Calculated properties

When IrMn3Ti2Hf2 (space group Pmmm) (-0.8% isotropic strain within the (100) plane) is calculated with PBEsol+DMFT, the long-time d-shell moment in the paramagnet (maximum over sites) is 0.464 μB, the largest instantaneous d-shell magnetic moment is 1.935 μB and the ratio of the quasiparticle effective mass to the band mass is 1.409.

When NiPdTi2Si4 (space group Pm) is calculated with PBEsol, the N(E) within ~0.2 eV of E_F is 0.587 states/eV per atom.

We ran r2SCAN on PtPd4Sr (space group Cmmm) and found that its CIELAB lightness L* is 82, its CIELAB red-green coordinate a* is 0.00, its CIELAB b* (+ yellow, − blue) is 2 and its metric chroma C*_ab is 2.

When In2RuLa5 (space group Pbam) is calculated with r2SCAN, the CIELAB lightness L* is 79, the CIELAB red-green coordinate a* is -1, the CIELAB b* (+ yellow, − blue) is 2 and the metric chroma C*_ab is 2.

When RbCdSbF6 (space group P3) is calculated with r2SCAN, the nearest-neighbour bond length d(Sb–F) is 2.05 Å, the nearest-neighbour bond length d(Cd–F) is 2.18 Å and the nearest-neighbour bond length d(Rb–F) is 2.73 Å.

When Sb (antimony) (space group I41/amd) is calculated with r2SCAN+rVV10, the real part of the dielectric function at 633 nm is -32 and the ε_2 at 633 nm is 13.

When holes in AgInTe2 (space group Pna21) is calculated with HSE06 with spin–orbit coupling, the 600 K Seebeck coefficient when doped to 1e+18 carriers per cubic centimeter is 542 μV/K, the 600 K Seebeck coefficient when doped to 1e+19 carriers per cubic centimeter is 347 μV/K, the 600 K Seebeck coefficient when doped to 1e+20 carriers per cubic centimeter is 171 μV/K and the 600 K Seebeck coefficient when doped to 1e+21 carriers per cubic centimeter is 46 μV/K.

When Au3Tb3Sb4 (space group I-43d) is calculated with r2SCAN (remark: 4f levels left out), the energy above the convex hull is 0.0 meV per atom, the density is 10.63 g/cm3 and the formation energy with SOC is -0.952 eV per atom.

We ran BEEF-vdW on TaTiRuO6 (space group P42nm) (-1.5% isotropic strain within the (001) plane) and found that its net magnetic moment μ is 0.11 Bohr magnetons per atom.

We ran HSE06 on CoV3Hf2 (space group R-3m) and found that its computed band gap E_g is 0.00 eV.

We ran SG4 on CaPd2GeSi (space group I4mm) and found that its N(E) within ~0.4 eV of E_F is 0.517 states/eV per atom.

We ran HSE06 with spin–orbit coupling on BaTe3 (space group P-421m) and found that its intrinsic a-axis conductivity normalised by the relaxation time τ at 900 K is 0.0031 ×10¹⁸ per Ω m s and its intrinsic c-axis conductivity normalised by the relaxation time τ at 900 K is 0.0025 ×10¹⁸ per Ω m s.

We ran r2SCAN on AlZnGeN3 (space group Pna21) and found that its computed band gap E_g is 2.90 eV.

When Pt7InGe2 (space group I4/mmm) is calculated with r2SCAN, the nearest-neighbour bond length d(Pt–Ge) is 2.49 Å and the nearest-neighbour bond length d(Pt–In) is 2.86 Å.

We ran RPBE on L12 AlZr3 and found that its H adsorption energy (RPBE) is -0.90 eV, its *OH adsorption energy ΔE from RPBE is -1.94 eV and its RPBE adsorption energy difference ΔE_H − ΔE_OH is 1.03 eV.

We ran HSE06 on Ca_Al-F_O in α-alumina (space group R-3c) and found that its (+2/+1) defect level above the top of the valence band is 0.28 eV, its (+2/+1) defect level below the bottom of the conduction band is 7.82 eV, its (+1/0) defect level above the top of the valence band is 0.68 eV, its (+1/0) defect level below the bottom of the conduction band is 7.42 eV, its (0/-2) defect level above the top of the valence band is 7.65 eV and its (0/-2) defect level below the bottom of the conduction band is 0.45 eV.

When Co4FeTi5 (space group P4/mmm) is calculated with r2SCAN, the bulk modulus K is 152 GPa.

When NiZrSi4 (space group R-3m) is calculated with LDA, the E_form is -0.49 eV per atom.

We ran r2SCAN with HSE06 band edges on O vacancy in Sn3O4 (space group P42/mbc) (site 8g at 0.33 0.83 0.25) and found that its 300 K emission peak width (FWHM) for capture of a CBM electron by the +1 charge state is 0.51 eV.

When BaLaPtTe3 (space group Cmcm) is calculated with r2SCAN+rVV10, the ε_2 at 0.5 eV excluding the intraband (Drude) term is 9.1, the ε_2 at 0.75 eV excluding the intraband (Drude) term is 14, the ε_2 at 1 eV excluding the intraband (Drude) term is 5.8, the ε_2 at 1.25 eV excluding the intraband (Drude) term is 1.6, the ε_2 at 1.5 eV excluding the intraband (Drude) term is 2.1 and the ε_2 at 2 eV excluding the intraband (Drude) term is 2.7.

We ran r2SCAN+rVV10 on non-crystalline As17Ge46Se13Te24 (remark: a learned potential made the glass; this method failed its lab check; its conductivities tend to be low) and found that its Allen–Feldman thermal conductivity κ_AF at T = 600 K is 0.182 W m-1 K-1.

We ran r2SCAN with spin–orbit coupling on TlPrTe2 (space group R-3m) (remark: The undoped crystal's own electrons and holes change the coefficient by 10 μV/K or more up to 10¹⁸ per cm³ at 900 K, and the second set's often at heavier doping and lower temperature too. Those values hang on the gap, and on giving electrons and holes the same relaxation time. r2SCAN usually makes a gap too narrow. In the DFT code and without spin-orbit coupling, HSE06 gives these bands a gap of 0.95 eV) and found that its intrinsic a-axis conductivity normalised by the relaxation time τ at 600 K is 0.012 ×10¹⁸ per Ω m s, its intrinsic a-axis conductivity normalised by the relaxation time τ at 900 K is 0.18 ×10¹⁸ per Ω m s, its intrinsic c-axis conductivity normalised by the relaxation time τ at 600 K is 0.0084 ×10¹⁸ per Ω m s and its intrinsic c-axis conductivity normalised by the relaxation time τ at 900 K is 0.12 ×10¹⁸ per Ω m s.

When Al4Pt3 (space group R-3m) is calculated with PBEsol, the average volume per atom is 15.4 Å³ per atom.

We ran r2SCAN+U on RhGaCuO4 (space group P4122) and found that its nearest-neighbour bond length d(Cu–O) is 1.99 Å, its nearest-neighbour bond length d(Ga–O) is 1.99 Å and its nearest-neighbour bond length d(Rh–O) is 2.03 Å.

When Pt3SrO6 (space group Cmmm) is calculated with r2SCAN, the energy above the convex hull is 27 meV per atom, the cohesive energy per atom is 4.76 eV per atom, the density is 10.33 g/cm3 and the formation energy with SOC is -1.190 eV per atom.

When In2WO4 (space group P-3m1) is calculated with r2SCAN+U shifted to the HSE06 gap, the ordinary refractive index at 589 nm is 2.48 and the c-axis refractive index at 589 nm is 2.26.

We ran r2SCAN+U on Cr5O9 (space group P-1) and found that its net magnetic moment μ is 0.86 Bohr magnetons per atom.

We ran r2SCAN with spin–orbit coupling on HfRb2S3 (space group Cmcm) and found that its SOC-induced valence-band spin splitting is 0.00 meV, its spin-splitting coefficient α_VB is 0.00 eV Å, its CB spin splitting is 0.00 meV and its k-linear conduction-band spin-splitting coefficient is 0.00 eV Å.

We ran HSE06 on Sr_Zr-Y_Zr in monoclinic zirconia and found that its net spin moment at charge -3 is 0 μB.

We ran HSE06 on NiSi2 (nickel disilicide) (space group Pnnm) (in the PtSi2 lattice) (remark: without LO-TO splitting) and found that its top zone-centre optical mode is 357 cm⁻¹.

We ran HSE06 on ordered Ga0.5Al0.5N (space group R3m) and found that its average volume per atom is 10.9 Å³ per atom.

When the (01-11) surface plane of MgCa2BaSi2O8 (space group P-3) (terminated by half a plane of BaCa2, with O beneath, from the bulk band edges) is calculated with HSE06, the conduction band minimum below the vacuum level is -1.79 eV.